DFT results

With r2SCAN meta-GGA, we obtain for FeRh5Ir2 (I4/mmm) a ΔE_hull of 30 meV per atom, a cohesive energy of 5.82 eV per atom, a D(E_F) of 0.91 per eV per atom, an unrenormalised electronic heat capacity coefficient of 17.20 mJ/(mol K²), a ρ of 14.43 g cm⁻³ and a heat of formation with spin-orbit effects included of -0.058 eV per atom. Calculations on Ta₂V₃Co (R3̄m) with r2SCAN meta-GGA yield a ΔE_hull of 20 meV per atom, a cohesive energy of 5.94 eV per atom, a D(E_F) of 0.77 per eV per atom, an unrenormalised electronic heat capacity coefficient of 10.86 mJ/(mol K²), a ρ of 11.04 g cm⁻³ and a heat of formation with spin-orbit effects included of -0.169 eV per atom. With r2SCAN+rVV10, we obtain for RbTlNpTe3 (P21/m) a ΔE_hull of 76 meV per atom, a cohesive energy of 3.58 eV per atom, a D(E_F) of 0.25 per eV per atom, an unrenormalised electronic heat capacity coefficient of 3.54 mJ/(mol K²), a ρ of 6.73 g cm⁻³ and a heat of formation with spin-orbit effects included of -0.940 eV per atom. With r2SCAN meta-GGA, we obtain for Cu₂Cr₃TaS₈ (Pmma) a ΔE_hull of 14 meV per atom, a cohesive energy of 4.52 eV per atom, a D(E_F) of 0.23 per eV per atom, an unrenormalised electronic heat capacity coefficient of 7.6 mJ/(mol K²), a ρ of 4.88 g cm⁻³ and a heat of formation with spin-orbit effects included of -0.957 eV per atom. With r2SCAN meta-GGA, we obtain for Fe₇Al₃H₂ (Cmmm) a ΔE_hull of 43 meV per atom, a cohesive energy of 4.14 eV per atom, a D(E_F) of 0.46 per eV per atom, an unrenormalised electronic heat capacity coefficient of 13.1 mJ/(mol K²) and a ρ of 6.18 g cm⁻³. Calculations on Zr₄CuInN₂ (P6̄m2) with r2SCAN meta-GGA yield a ΔE_hull of 105 meV per atom, a cohesive energy of 5.89 eV per atom, a D(E_F) of 0.54 per eV per atom, an unrenormalised electronic heat capacity coefficient of 10.24 mJ/(mol K²) and a ρ of 7.19 g cm⁻³. Calculations on MgMoPd₆ (P4/mmm) with r2SCAN meta-GGA yield a ΔE_hull of 0.0 meV per atom, a cohesive energy of 4.29 eV per atom, a D(E_F) of 0.26 per eV per atom, an unrenormalised electronic heat capacity coefficient of 4.80 mJ/(mol K²) and a ρ of 10.54 g cm⁻³. Calculations on Sc₂AuAl (P4/mmm) with r2SCAN meta-GGA yield a ΔE_hull of 47 meV per atom, a cohesive energy of 4.42 eV per atom, a D(E_F) of 0.51 per eV per atom, an unrenormalised electronic heat capacity coefficient of 4.76 mJ/(mol K²), a ρ of 6.67 g cm⁻³ and a heat of formation with spin-orbit effects included of -0.665 eV per atom. Calculations on La₈GeBi₃Te₄ (R3̄m) with r2SCAN+rVV10 yield a ΔE_hull of 12 meV per atom, a cohesive energy of 5.05 eV per atom, a D(E_F) of 0.44 per eV per atom, an unrenormalised electronic heat capacity coefficient of 16.5 mJ/(mol K²), a ρ of 6.99 g cm⁻³ and a heat of formation with spin-orbit effects included of -1.568 eV per atom. Calculations on HfCo₄Au (F4̄3m) with r2SCAN meta-GGA yield a ΔE_hull of 41 meV per atom, a cohesive energy of 4.97 eV per atom, a D(E_F) of 1.03 per eV per atom, an unrenormalised electronic heat capacity coefficient of 14.52 mJ/(mol K²), a ρ of 12.76 g cm⁻³ and a heat of formation with spin-orbit effects included of -0.205 eV per atom. Calculations on La₂SbAs (R3̄m) with r2SCAN+rVV10 yield a ΔE_hull of 16 meV per atom, a cohesive energy of 5.24 eV per atom, a D(E_F) of 0.06 per eV per atom, an unrenormalised electronic heat capacity coefficient of 0.60 mJ/(mol K²), a ρ of 6.15 g cm⁻³ and a heat of formation with spin-orbit effects included of -1.665 eV per atom. With r2SCAN meta-GGA, we obtain for Zr₃As₂P (P3̄m1) a ΔE_hull of 88 meV per atom, a cohesive energy of 5.72 eV per atom, a D(E_F) of 0.49 per eV per atom, an unrenormalised electronic heat capacity coefficient of 6.90 mJ/(mol K²) and a ρ of 6.38 g cm⁻³. Calculations on YNiSi (I4₁md) with r2SCAN meta-GGA yield a ΔE_hull of 0.0 meV per atom, a cohesive energy of 5.32 eV per atom, a D(E_F) of 0.62 per eV per atom, an unrenormalised electronic heat capacity coefficient of 4.41 mJ/(mol K²) and a ρ of 5.39 g cm⁻³. With r2SCAN meta-GGA, we obtain for LaY₂Si₆ (P6/mmm) a ΔE_hull of 82 meV per atom, a cohesive energy of 5.05 eV per atom, a D(E_F) of 0.65 per eV per atom, an unrenormalised electronic heat capacity coefficient of 13.77 mJ/(mol K²) and a ρ of 4.49 g cm⁻³. With r2SCAN meta-GGA, we obtain for La₃Co₇Pt₂ (R3̄m) a ΔE_hull of 275 meV per atom, a cohesive energy of 4.85 eV per atom, a D(E_F) of 0.34 per eV per atom, an unrenormalised electronic heat capacity coefficient of 9.6 mJ/(mol K²), a ρ of 10.03 g cm⁻³ and a heat of formation with spin-orbit effects included of -0.161 eV per atom. Calculations on Y₃Rh₇Ge₄ (C2/m) with r2SCAN meta-GGA yield a ΔE_hull of 0.0 meV per atom, a cohesive energy of 5.63 eV per atom, a D(E_F) of 0.40 per eV per atom, an unrenormalised electronic heat capacity coefficient of 13.2 mJ/(mol K²) and a ρ of 9.00 g cm⁻³.